VMgBiO5 (P2_1/c, monoclinic), substitutional Al on the Mg site (Al_Mg); r2SCAN with HSE06 band edges (remark: further charges may be stable); zero-phonon line for hole capture in charge state 0 3.26 eV; reorganisation energy λ for hole capture by a centre of charge 0 0.98 eV; average vibrational quantum for hole capture by a center of charge 0 79 meV; lower-bound Huang-Rhys factor for capture of a hole by the defect with charge 0 12.4; crossing-point barrier for nonradiative multiphonon hole capture by the center in charge state 0 1.33 eV; PL peak position for radiative hole capture by the 0 charge state 2.28 eV
CaLi2GeO4 (I-42m, tetragonal), Li on the Ca site (LiCa); r2SCAN with HSE06 band edges (remark: further charges may be stable); zero-phonon line for electron capture in charge state 0 4.78 eV; reorganisation energy λ for electron capture by a centre of charge 0 1.18 eV; mean phonon energy of the q → q − 1 electron-capture transition with q = 0 62 meV; Huang–Rhys factor S (lower bound, electron capture, q = 0) 19.1; classical ΔE_b for nonradiative electron capture at charge 0 2.75 eV; vertical emission energy for radiative electron capture by the 0 state 3.60 eV
Ga6Ca5O14 (Cmc2_1, orthorhombic), interstitial O (O_i); r2SCAN with HSE06 band edges; zero-phonon line for electron capture in charge state -1 2.46 eV; reorganisation energy λ for electron capture by a centre of charge -1 1.77 eV; mean phonon energy of the q → q − 1 electron-capture transition with q = -1 55 meV; Huang–Rhys factor S (lower bound, electron capture, q = -1) 32.4; classical ΔE_b for nonradiative electron capture at charge -1 0.07 eV
In2Cu2Te3S (C2, monoclinic), substitutional Cr on the Cu site (CrCu); r2SCAN+rVV10 with HSE06 band edges; zero-phonon line for hole capture in charge state 0 0.51 eV; reorganisation energy λ for hole capture by a centre of charge 0 0.08 eV; PL peak position for radiative hole capture by the 0 charge state 0.43 eV; emission bandwidth at room temperature for hole capture by a center of charge 0 0.15 eV
zinc blende InP (F-43m, cubic), substitutional Cr on the In site (CrIn); r2SCAN+rVV10 with HSE06 band edges; zero-phonon line for electron capture in charge state +1 0.99 eV; reorganisation energy λ for electron capture by a centre of charge +1 0.25 eV; mean phonon energy of the q → q − 1 electron-capture transition with q = +1 29 meV; Huang–Rhys factor S (lower bound, electron capture, q = +1) 8.4; classical ΔE_b for nonradiative electron capture at charge +1 0.56 eV; vertical emission energy for radiative electron capture by the +1 state 0.74 eV
CuGaSeS (I2_12_12_1), substitutional praseodymium on the copper site; r2SCAN with HSE06 band edges (remark: further charges may be stable); zero-phonon line for hole capture in charge state 0 1.26 eV; reorganisation energy λ for hole capture by a centre of charge 0 0.55 eV; average vibrational quantum for hole capture by a center of charge 0 18 meV; crossing-point barrier for nonradiative multiphonon hole capture by the center in charge state 0 0.23 eV; PL peak position for radiative hole capture by the 0 charge state 0.71 eV; emission bandwidth at room temperature for hole capture by a center of charge 0 0.40 eV
cation-ordered rock salt NbLi3O4, substitutional Mg on the Li site (MgLi); r2SCAN with HSE06 band edges (remark: further charges may be stable); zero-phonon line for hole capture in charge state 0 4.31 eV; reorganisation energy λ for hole capture by a centre of charge 0 1.03 eV; average vibrational quantum for hole capture by a center of charge 0 76 meV; lower-bound Huang-Rhys factor for capture of a hole by the defect with charge 0 13.5; crossing-point barrier for nonradiative multiphonon hole capture by the center in charge state 0 2.61 eV; PL peak position for radiative hole capture by the 0 charge state 3.28 eV
MgY2Se4 spinel, substitutional Zr on the Y site (ZrY); r2SCAN+rVV10 with HSE06 band edges (remark: further charges may be stable); zero-phonon line for hole capture in charge state 0 1.72 eV; reorganisation energy λ for hole capture by a centre of charge 0 0.30 eV; average vibrational quantum for hole capture by a center of charge 0 28 meV; lower-bound Huang-Rhys factor for capture of a hole by the defect with charge 0 10.9; crossing-point barrier for nonradiative multiphonon hole capture by the center in charge state 0 1.68 eV; PL peak position for radiative hole capture by the 0 charge state 1.42 eV
perovskite GaYO3, Ga on the Y site (GaY); r2SCAN with HSE06 band edges (remark: further charges may be stable); zero-phonon line for hole capture in charge state -2 4.68 eV; reorganisation energy λ for hole capture by a centre of charge -2 1.39 eV; average vibrational quantum for hole capture by a center of charge -2 50 meV; lower-bound Huang-Rhys factor for capture of a hole by the defect with charge -2 27.6; crossing-point barrier for nonradiative multiphonon hole capture by the center in charge state -2 1.95 eV; PL peak position for radiative hole capture by the -2 charge state 3.29 eV
scheelite-type VScO4 (I4_1/a, tetragonal), substitutional Cl on the O site (Cl_O); r2SCAN with HSE06 band edges (remark: further charges may be stable); zero-phonon line for hole capture in charge state 0 2.73 eV; reorganisation energy λ for hole capture by a centre of charge 0 0.73 eV; average vibrational quantum for hole capture by a center of charge 0 82 meV; lower-bound Huang-Rhys factor for capture of a hole by the defect with charge 0 8.9; crossing-point barrier for nonradiative multiphonon hole capture by the center in charge state 0 1.37 eV; PL peak position for radiative hole capture by the 0 charge state 2.00 eV
ScBaRbSi3O9 (P2_1/c, monoclinic), substitutional Al on the Si site (AlSi), 4e site (0.25, 0.75, 0.82); r2SCAN with HSE06 band edges (remark: further charges may be stable); zero-phonon line for electron capture in charge state 0 4.63 eV; reorganisation energy λ for electron capture by a centre of charge 0 1.76 eV; mean phonon energy of the q → q − 1 electron-capture transition with q = 0 59 meV; classical ΔE_b for nonradiative electron capture at charge 0 1.17 eV; vertical emission energy for radiative electron capture by the 0 state 2.87 eV; emission bandwidth at room temperature for electron capture by a center of charge 0 0.84 eV
Y7LaO12 (C2/c, monoclinic), substitutional Mg on the Y site (MgY), Wyck. 4b, frac. coords. 0 0.5 0; r2SCAN with HSE06 band edges; zero-phonon line for electron capture in charge state 0 4.41 eV; reorganisation energy λ for electron capture by a centre of charge 0 1.21 eV; mean phonon energy of the q → q − 1 electron-capture transition with q = 0 48 meV; Huang–Rhys factor S (lower bound, electron capture, q = 0) 25.2; classical ΔE_b for nonradiative electron capture at charge 0 2.12 eV; vertical emission energy for radiative electron capture by the 0 state 3.20 eV
LaMg3Bi3 (R-3), La on Mg's site; r2SCAN+rVV10 with HSE06 band edges; zero-phonon line for hole capture in charge state 0 0.70 eV; reorganisation energy λ for hole capture by a centre of charge 0 0.15 eV; average vibrational quantum for hole capture by a center of charge 0 15 meV; lower-bound Huang-Rhys factor for capture of a hole by the defect with charge 0 10.1; crossing-point barrier for nonradiative multiphonon hole capture by the center in charge state 0 0.51 eV; PL peak position for radiative hole capture by the 0 charge state 0.55 eV
Al2TeSe2 (I4_1md, tetragonal), vacant Al site (VAl); r2SCAN+rVV10 with HSE06 band edges; zero-phonon line for electron capture in charge state -2 1.75 eV; reorganisation energy λ for electron capture by a centre of charge -2 1.59 eV; mean phonon energy of the q → q − 1 electron-capture transition with q = -2 18 meV; Huang–Rhys factor S (lower bound, electron capture, q = -2) 90.4; classical ΔE_b for nonradiative electron capture at charge -2 0.00 eV
Zr3O3N2 (Cm), interstitial N; r2SCAN with HSE06 band edges (remark: further charges may be stable); zero-phonon line for electron capture in charge state 0 2.05 eV; reorganisation energy λ for electron capture by a centre of charge 0 1.01 eV; mean phonon energy of the q → q − 1 electron-capture transition with q = 0 75 meV; Huang–Rhys factor S (lower bound, electron capture, q = 0) 13.5; classical ΔE_b for nonradiative electron capture at charge 0 0.26 eV; vertical emission energy for radiative electron capture by the 0 state 1.04 eV
CdCu2GeTe4 (I-42m, tetragonal), substitutional Sb on the Ge site (SbGe); r2SCAN+rVV10 with HSE06 band edges; zero-phonon line for hole capture in charge state 0 0.48 eV; reorganisation energy λ for hole capture by a centre of charge 0 0.10 eV; average vibrational quantum for hole capture by a center of charge 0 15 meV; lower-bound Huang-Rhys factor for capture of a hole by the defect with charge 0 7.0; crossing-point barrier for nonradiative multiphonon hole capture by the center in charge state 0 0.34 eV; PL peak position for radiative hole capture by the 0 charge state 0.38 eV
Sr4Ba3O7 (Immm, orthorhombic), vacant O site (VO), 4j site at (0.5, 0, 0.07); r2SCAN with HSE06 band edges (remark: further charges may be stable); zero-phonon line for hole capture in charge state +1 2.31 eV; reorganisation energy λ for hole capture by a centre of charge +1 0.66 eV; average vibrational quantum for hole capture by a center of charge +1 43 meV; lower-bound Huang-Rhys factor for capture of a hole by the defect with charge +1 15.2; crossing-point barrier for nonradiative multiphonon hole capture by the center in charge state +1 1.04 eV; PL peak position for radiative hole capture by the +1 charge state 1.66 eV
Al2Ag2SeS3 (C2, monoclinic), substitutional vanadium on the Al site; r2SCAN with HSE06 band edges; zero-phonon line for electron capture in charge state +1 2.03 eV; reorganisation energy λ for electron capture by a centre of charge +1 0.22 eV; mean phonon energy of the q → q − 1 electron-capture transition with q = +1 43 meV; Huang–Rhys factor S (lower bound, electron capture, q = +1) 5.2; classical ΔE_b for nonradiative electron capture at charge +1 3.66 eV; vertical emission energy for radiative electron capture by the +1 state 1.80 eV
Al2GaN3 (Cc, monoclinic), interstitial Al (Al_i); r2SCAN with HSE06 band edges; zero-phonon line for hole capture in charge state +1 3.32 eV; reorganisation energy λ for hole capture by a centre of charge +1 0.90 eV; average vibrational quantum for hole capture by a center of charge +1 71 meV; lower-bound Huang-Rhys factor for capture of a hole by the defect with charge +1 12.6; crossing-point barrier for nonradiative multiphonon hole capture by the center in charge state +1 1.64 eV; PL peak position for radiative hole capture by the +1 charge state 2.43 eV
Ag2La2O2TeSe (P4mm, tetragonal), substitutional F on the Te site (FTe); r2SCAN with HSE06 band edges (remark: further charges may be stable); zero-phonon line for electron capture in charge state +1 1.20 eV; reorganisation energy λ for electron capture by a centre of charge +1 0.52 eV; mean phonon energy of the q → q − 1 electron-capture transition with q = +1 15 meV; Huang–Rhys factor S (lower bound, electron capture, q = +1) 33.7; classical ΔE_b for nonradiative electron capture at charge +1 0.23 eV; vertical emission energy for radiative electron capture by the +1 state 0.68 eV
Al3InAs4 (P-43m, cubic), substitutional vanadium on the In site; DFT-HSE06; zero-phonon line for hole capture in charge state -1 1.56 eV; reorganisation energy λ for hole capture by a centre of charge -1 0.18 eV; average vibrational quantum for hole capture by a center of charge -1 31 meV; lower-bound Huang-Rhys factor for capture of a hole by the defect with charge -1 5.7; crossing-point barrier for nonradiative multiphonon hole capture by the center in charge state -1 2.63 eV; PL peak position for radiative hole capture by the -1 charge state 1.38 eV
Ba2GeSb4S10 (P42/mbc), Eu on Sb's site, site 8h at 0.04 0.84 0; r2SCAN+rVV10 with HSE06 band edges; zero-phonon line for electron capture in charge state 0 1.15 eV; reorganisation energy λ for electron capture by a centre of charge 0 0.39 eV; mean phonon energy of the q → q − 1 electron-capture transition with q = 0 14 meV; Huang–Rhys factor S (lower bound, electron capture, q = 0) 27.8; classical ΔE_b for nonradiative electron capture at charge 0 0.36 eV; vertical emission energy for radiative electron capture by the 0 state 0.75 eV
Cd8Te7Se (F-43m, cubic), Te on the Cd site (TeCd), 16e site (0.62, 0.62, 0.62); DFT-HSE06 (remark: further charges may be stable); zero-phonon line for electron capture in charge state +1 1.15 eV; reorganisation energy λ for electron capture by a centre of charge +1 0.54 eV; mean phonon energy of the q → q − 1 electron-capture transition with q = +1 13 meV; classical ΔE_b for nonradiative electron capture at charge +1 0.17 eV; vertical emission energy for radiative electron capture by the +1 state 0.61 eV; emission bandwidth at room temperature for electron capture by a center of charge +1 0.40 eV
cubic diamond (C), I at a substitutional site (IC); DFT-HSE06; zero-phonon line for electron capture in charge state +2 3.35 eV; reorganisation energy λ for electron capture by a centre of charge +2 0.41 eV; mean phonon energy of the q → q − 1 electron-capture transition with q = +2 96 meV; Huang–Rhys factor S (lower bound, electron capture, q = +2) 4.2; classical ΔE_b for nonradiative electron capture at charge +2 5.27 eV; vertical emission energy for radiative electron capture by the +2 state 2.94 eV
LaSeF (P6_3/mmc, hexagonal), interstitial F (F_i); r2SCAN with HSE06 band edges; zero-phonon line for electron capture in charge state 0 1.71 eV; reorganisation energy λ for electron capture by a centre of charge 0 0.72 eV; mean phonon energy of the q → q − 1 electron-capture transition with q = 0 37 meV; Huang–Rhys factor S (lower bound, electron capture, q = 0) 19.4; classical ΔE_b for nonradiative electron capture at charge 0 0.34 eV; vertical emission energy for radiative electron capture by the 0 state 0.99 eV
Ho2Si4CN6 (P2_1/c, monoclinic), C on the N site (CN), 4e site (0.46, 0.71, 0.99); r2SCAN with HSE06 band edges; zero-phonon line for electron capture in charge state 0 2.80 eV; reorganisation energy λ for electron capture by a centre of charge 0 0.79 eV; mean phonon energy of the q → q − 1 electron-capture transition with q = 0 68 meV; classical ΔE_b for nonradiative electron capture at charge 0 1.29 eV; vertical emission energy for radiative electron capture by the 0 state 2.01 eV; emission bandwidth at room temperature for electron capture by a center of charge 0 0.59 eV
BaB2Se6 (Cmce), F on Se's site, site 16g at 0.21 0.19 0.59; r2SCAN with HSE06 band edges; zero-phonon line for electron capture in charge state 0 1.87 eV; reorganisation energy λ for electron capture by a centre of charge 0 0.81 eV; mean phonon energy of the q → q − 1 electron-capture transition with q = 0 31 meV; classical ΔE_b for nonradiative electron capture at charge 0 0.34 eV; vertical emission energy for radiative electron capture by the 0 state 1.05 eV; emission bandwidth at room temperature for electron capture by a center of charge 0 0.51 eV
Sr2MgWO6 (I4/m), F on O's site, site 8h at 0.22 0.29 0; r2SCAN with HSE06 band edges (remark: further charges may be stable); zero-phonon line for hole capture in charge state 0 3.67 eV; reorganisation energy λ for hole capture by a centre of charge 0 0.96 eV; average vibrational quantum for hole capture by a center of charge 0 82 meV; lower-bound Huang-Rhys factor for capture of a hole by the defect with charge 0 11.7; crossing-point barrier for nonradiative multiphonon hole capture by the center in charge state 0 1.93 eV; PL peak position for radiative hole capture by the 0 charge state 2.72 eV
Al2GaSb3 (Cc, monoclinic), vacant Sb site (VSb), on the 4a site, fractional coordinates 0.12, 0.08, 0.37; r2SCAN+rVV10 with HSE06 band edges (remark: further charges may be stable); zero-phonon line for electron capture in charge state -2 0.88 eV; reorganisation energy λ for electron capture by a centre of charge -2 0.30 eV; mean phonon energy of the q → q − 1 electron-capture transition with q = -2 18 meV; Huang–Rhys factor S (lower bound, electron capture, q = -2) 16.6; classical ΔE_b for nonradiative electron capture at charge -2 0.27 eV; vertical emission energy for radiative electron capture by the -2 state 0.57 eV
SnTiO4 (I4_1md, tetragonal), interstitial Ti (Ti_i); r2SCAN with HSE06 band edges (remark: further charges may be stable); zero-phonon line for hole capture in charge state +3 2.83 eV; reorganisation energy λ for hole capture by a centre of charge +3 0.94 eV; average vibrational quantum for hole capture by a center of charge +3 74 meV; lower-bound Huang-Rhys factor for capture of a hole by the defect with charge +3 12.7; crossing-point barrier for nonradiative multiphonon hole capture by the center in charge state +3 0.96 eV; PL peak position for radiative hole capture by the +3 charge state 1.89 eV
Ga5P3Se3 (Pmm2, orthorhombic), P on the Se site (PSe), 2h site at (0.5, 0.34, 0.73); r2SCAN with HSE06 band edges (remark: further charges may be stable); zero-phonon line for electron capture in charge state 0 1.22 eV
Al3O3N (R-3m, rhombohedral), substitutional C on the N site (CN); r2SCAN with HSE06 band edges; zero-phonon line for electron capture in charge state 0 2.97 eV; reorganisation energy λ for electron capture by a centre of charge 0 1.19 eV; mean phonon energy of the q → q − 1 electron-capture transition with q = 0 81 meV; Huang–Rhys factor S (lower bound, electron capture, q = 0) 14.7; classical ΔE_b for nonradiative electron capture at charge 0 0.66 eV; vertical emission energy for radiative electron capture by the 0 state 1.78 eV